tetragonal ZrCoGa5 (space group No. 123) by r2SCAN meta-GGA => size of the Co NMR quadrupolar coupling C_Q 4.07 MHz, position of the highest-frequency peak in the cobalt NQR spectrum 0.872 MHz
Cu2CrTi3S8 (space group R-3m) by r2SCAN meta-GGA => size of the Cr NMR quadrupolar coupling C_Q 4.58 MHz, position of the highest-frequency peak in the chromium NQR spectrum 2.29 MHz, electric field gradient V_zz at Ti -1.61 ×10²¹ V/m², Ti-site field-gradient asymmetry parameter 0.42, size of the Ti NMR quadrupolar coupling C_Q 9.59 MHz, position of the highest-frequency peak in the titanium NQR spectrum 2.02 MHz
tetragonal LaPd2Al4Si (space group No. 129) by r2SCAN meta-GGA => size of the Al NMR quadrupolar coupling C_Q 5.93 MHz, position of the highest-frequency peak in the aluminum NQR spectrum 1.71 MHz, electric field gradient V_zz at Si -1.64 ×10²¹ V/m², Si-site field-gradient asymmetry parameter 0.00
monoclinic Cs2NaCo(CN)6 (cesium sodium hexacyanocobaltate(III)) (space group No. 14) by r2SCAN meta-GGA => size of the Na NMR quadrupolar coupling C_Q 0.432 MHz, position of the highest-frequency peak in the sodium NQR spectrum 0.225 MHz, electric field gradient V_zz at Co -0.20 ×10²¹ V/m², Co-site field-gradient asymmetry parameter 0.53, size of the Co NMR quadrupolar coupling C_Q 2.06 MHz, position of the highest-frequency peak in the cobalt NQR spectrum 0.428 MHz
tetragonal LaPd2PtSi (space group No. 99) by r2SCAN meta-GGA => size of the Pd NMR quadrupolar coupling C_Q 42.5 MHz, position of the highest-frequency peak in the palladium NQR spectrum 12.2 MHz, electric field gradient V_zz at Si -1.15 ×10²¹ V/m², Si-site field-gradient asymmetry parameter 0.00
tetragonal SrRuSn4 (space group No. 140) by r2SCAN meta-GGA => size of the Ru NMR quadrupolar coupling C_Q 4.80 MHz, position of the highest-frequency peak in the ruthenium NQR spectrum 1.44 MHz, electric field gradient V_zz at Sn 14.8 ×10²¹ V/m², Sn-site field-gradient asymmetry parameter 0.48
orthorhombic KCeZnTe3 (space group No. 63) by r²SCAN+rVV10 => size of the Zn NMR quadrupolar coupling C_Q 9.61 MHz, position of the highest-frequency peak in the zinc NQR spectrum 2.79 MHz
tetragonal HfTiPdAg (space group No. 99) by r2SCAN meta-GGA => size of the Ti NMR quadrupolar coupling C_Q 10.9 MHz, position of the highest-frequency peak in the titanium NQR spectrum 2.34 MHz, electric field gradient V_zz at Pd -8.66 ×10²¹ V/m², Pd-site field-gradient asymmetry parameter 0.00, size of the Pd NMR quadrupolar coupling C_Q 138 MHz, position of the highest-frequency peak in the palladium NQR spectrum 41.5 MHz
monoclinic InCrF4 (space group No. 15) by r²SCAN+U => size of the Cr NMR quadrupolar coupling C_Q 15.5 MHz, position of the highest-frequency peak in the chromium NQR spectrum 7.77 MHz
rhombohedral Rb2KAg3Bi2 (space group No. 166) by r²SCAN+rVV10 => size of the K NMR quadrupolar coupling C_Q 0.276 MHz, position of the highest-frequency peak in the potassium NQR spectrum 0.138 MHz, electric field gradient V_zz at Ag -17.0 ×10²¹ V/m², Ag-site field-gradient asymmetry parameter 0.27, electric field gradient V_zz at Bi 21.0 ×10²¹ V/m², Bi-site field-gradient asymmetry parameter 0.00
hexagonal KZn(CO3)F (space group No. 188) by r2SCAN meta-GGA => size of the Zn NMR quadrupolar coupling C_Q 5.61 MHz, position of the highest-frequency peak in the zinc NQR spectrum 1.68 MHz, electric field gradient V_zz at C 2.84 ×10²¹ V/m², C-site field-gradient asymmetry parameter 0.00, electric field gradient V_zz at O 12.5 ×10²¹ V/m², O-site field-gradient asymmetry parameter 0.54
tetragonal NaCuSe (space group No. 129) by r2SCAN meta-GGA => size of the Cu NMR quadrupolar coupling C_Q 1.90 MHz, position of the highest-frequency peak in the copper NQR spectrum 0.951 MHz, electric field gradient V_zz at Se 4.48 ×10²¹ V/m², Se-site field-gradient asymmetry parameter 0.00
rhombohedral Sr2Pd3Bi (space group No. 166) by r2SCAN meta-GGA => size of the Pd NMR quadrupolar coupling C_Q 121 MHz, position of the highest-frequency peak in the palladium NQR spectrum 35.6 MHz, electric field gradient V_zz at Bi 39.8 ×10²¹ V/m², Bi-site field-gradient asymmetry parameter 0.00, size of the Bi NMR quadrupolar coupling C_Q 406 MHz, position of the highest-frequency peak in the bismuth NQR spectrum 67.7 MHz
orthorhombic Rb2AgAlSb2 (space group No. 72) by r²SCAN+rVV10 => size of the Sb NMR quadrupolar coupling C_Q 48.5 MHz, position of the highest-frequency peak in the antimony NQR spectrum 12.9 MHz
monoclinic RbK(OH)Cl (space group No. 11) by r2SCAN meta-GGA => size of the K NMR quadrupolar coupling C_Q 2.82 MHz, position of the highest-frequency peak in the potassium NQR spectrum 1.55 MHz, electric field gradient V_zz at O 14.5 ×10²¹ V/m², O-site field-gradient asymmetry parameter 0.05, size of the O NMR quadrupolar coupling C_Q 8.95 MHz, position of the highest-frequency peak in the oxygen NQR spectrum 2.68 MHz
orthorhombic LaCuZn2Ga (space group No. 44) by r2SCAN meta-GGA => size of the Cu NMR quadrupolar coupling C_Q 7.32 MHz, position of the highest-frequency peak in the copper NQR spectrum 3.74 MHz, electric field gradient V_zz at Ga -4.30 ×10²¹ V/m², Ga-site field-gradient asymmetry parameter 0.64, size of the Ga NMR quadrupolar coupling C_Q 17.8 MHz, position of the highest-frequency peak in the gallium NQR spectrum 9.46 MHz
CaZn10In (space group Pmmm) by r2SCAN meta-GGA => size of the In NMR quadrupolar coupling C_Q 127 MHz, position of the highest-frequency peak in the indium NQR spectrum 20.4 MHz
triclinic C2H18MnN2O12S2 (space group No. 2) by r²SCAN+U+rVV10 => size of the S NMR quadrupolar coupling C_Q 1.77 MHz, position of the highest-frequency peak in the sulfur NQR spectrum 0.911 MHz
tetragonal EuIrAl4Si2 (space group No. 123) by r2SCAN meta-GGA => size of the Al NMR quadrupolar coupling C_Q 10.4 MHz, position of the highest-frequency peak in the aluminum NQR spectrum 2.82 MHz, Si-site field-gradient asymmetry parameter 0.00
BaThS3 (space group Pnma) by r²SCAN+rVV10 => size of the Th NMR quadrupolar coupling C_Q 704 MHz, position of the highest-frequency peak in the thorium NQR spectrum 187 MHz
tetragonal La2MnAuC (space group No. 123) by r2SCAN meta-GGA => size of the Mn NMR quadrupolar coupling C_Q 155 MHz, position of the highest-frequency peak in the manganese NQR spectrum 46.6 MHz, C-site field-gradient asymmetry parameter 0.00
tetragonal La2MgPd4Si3 (space group No. 115) by r2SCAN meta-GGA => size of the Mg NMR quadrupolar coupling C_Q 6.50 MHz, position of the highest-frequency peak in the magnesium NQR spectrum 1.95 MHz
tetragonal VCr2Mn (space group No. 139) by r2SCAN meta-GGA => size of the Mn NMR quadrupolar coupling C_Q 13.7 MHz, position of the highest-frequency peak in the manganese NQR spectrum 4.11 MHz
tetragonal Hf2NbZn3 (space group No. 123) by r2SCAN meta-GGA => size of the Nb NMR quadrupolar coupling C_Q 5.85 MHz, position of the highest-frequency peak in the niobium NQR spectrum 0.975 MHz
orthorhombic NiPd14Sb (space group No. 38) by r2SCAN meta-GGA => size of the Sb NMR quadrupolar coupling C_Q 64.0 MHz, position of the highest-frequency peak in the antimony NQR spectrum 18.9 MHz
tetragonal Ta2NbRu (space group No. 123) by r2SCAN meta-GGA => size of the Nb NMR quadrupolar coupling C_Q 49.4 MHz, position of the highest-frequency peak in the niobium NQR spectrum 8.24 MHz, electric field gradient V_zz at Ru 9.39 ×10²¹ V/m², Ru-site field-gradient asymmetry parameter 0.00, size of the Ru NMR quadrupolar coupling C_Q 104 MHz, position of the highest-frequency peak in the ruthenium NQR spectrum 31.3 MHz
monoclinic RbLiZrTe3 (space group No. 11) by r²SCAN+rVV10 => size of the Li NMR quadrupolar coupling C_Q 0.017 MHz, position of the highest-frequency peak in the lithium NQR spectrum 0.009 MHz, electric field gradient V_zz at Zr -3.47 ×10²¹ V/m², Zr-site field-gradient asymmetry parameter 0.08, size of the Zr NMR quadrupolar coupling C_Q 14.8 MHz, position of the highest-frequency peak in the zirconium NQR spectrum 4.42 MHz
tetragonal Sc2CuZn (space group No. 123) by r2SCAN meta-GGA => size of the Cu NMR quadrupolar coupling C_Q 4.47 MHz, position of the highest-frequency peak in the copper NQR spectrum 2.24 MHz, electric field gradient V_zz at Zn -0.46 ×10²¹ V/m², Zn-site field-gradient asymmetry parameter 0.00, size of the Zn NMR quadrupolar coupling C_Q 1.36 MHz, position of the highest-frequency peak in the zinc NQR spectrum 0.408 MHz
hexagonal MoS2 (molybdenum disulfide) (space group No. 194) by r²SCAN+rVV10 => size of the S NMR quadrupolar coupling C_Q 9.49 MHz, position of the highest-frequency peak in the sulfur NQR spectrum 4.74 MHz
tetragonal MgZrZn2 (space group No. 123) by r2SCAN meta-GGA => size of the Zr NMR quadrupolar coupling C_Q 12.8 MHz, position of the highest-frequency peak in the zirconium NQR spectrum 3.83 MHz, electric field gradient V_zz at Zn -1.27 ×10²¹ V/m², Zn-site field-gradient asymmetry parameter 0.00, size of the Zn NMR quadrupolar coupling C_Q 3.76 MHz, position of the highest-frequency peak in the zinc NQR spectrum 1.13 MHz
monoclinic Mn2Au8Zn (space group No. 12) by r2SCAN meta-GGA => size of the Zn NMR quadrupolar coupling C_Q 3.37 MHz, position of the highest-frequency peak in the zinc NQR spectrum 1.00 MHz
LiGa(SeO4)2 (space group C2/m) by r2SCAN meta-GGA => size of the Ga NMR quadrupolar coupling C_Q 14.2 MHz, position of the highest-frequency peak in the gallium NQR spectrum 7.23 MHz, electric field gradient V_zz at Se -6.36 ×10²¹ V/m², Se-site field-gradient asymmetry parameter 0.38